Calculated properties

Compound & Symmetry & Method & Result \\
\hline
Y$_{6}$C$_{5}$ & P$\bar{3}$m1 & r2SCAN+rVV10 & cell volume 444.2 Å³; number of atoms in the cell 22 \\
In4As2NP & Cm & BEEF-vdW & volume of the conventional unit cell (Z = 2) 407.1 Å³ \\
ordered Sn$_{0.5}$Si$_{0.5}$O$_{2}$ & I$\bar{4}$ & PBE+U & volume of the unit cell (12 atoms) 205.8 Å³ \\
Zn$_{6}$S$_{5}$Se & C222 & PET-OMat-S+D3(BJ) (machine-learned potential) & unit cell volume (Z = 2) 479.2 Å³ \\
MgTe (magnesium telluride) & R3m & LDA & volume of the conventional unit cell (hexagonal axes, Z = 9) 581.4 Å³ \\
Pb$_{4}$CdSe$_{2}$STe$_{2}$ & Cm & HSE06 & volume of the conventional unit cell 1176 Å³; number of atoms in the cell 40 \\
WSi$_{2}$ (tungsten disilicide) & Fm$\bar{3}$m & r²SCAN & cell volume 200.9 Å³; number of formula units Z 4 \\
Li2Zn2PAs & R3m & AM05 & unit-cell volume (hexagonal axes) 293.5 Å³; number of atoms in the cell 18 \\
SrZr$_{3}$O$_{6}$ & P4/mmm & PBEsol & unit-cell volume (10 atoms) 137.0 Å³ \\
CdZnCl4 & Imma & r2SCAN+rVV10 & cell volume V 562.1 Å³; number of atoms in the cell 24 \\
ReVSi4 & #12 & r²SCAN & unit cell volume 151.7 Å³; number of formula units Z 2 \\
MnIrCoSn & F-43m & SevenNet-0 (machine-learned potential) & unit cell volume (16 atoms) 235.0 Å³ \\
KNbMoO$_{6}$ & Cc & r²SCAN & cell volume V 581.4 Å³; number of atoms in the cell 36 \\
α-cristobalite SiO2 & P41212 & PBE+D3(BJ) & unit cell volume (12 atoms) 166.8 Å³ \\
Ir$_{3}$PtRh$_{4}$ & R$\bar{3}$m & PBEsol & conventional cell volume (hexagonal axes) 333.3 Å³; number of atoms in the cell 24; volume per atom 13.89 Å³ \\
Li$_{2}$TaNbO$_{6}$ & C2 & r²SCAN & conventional cell volume 239.2 Å³; number of formula units Z 2 \\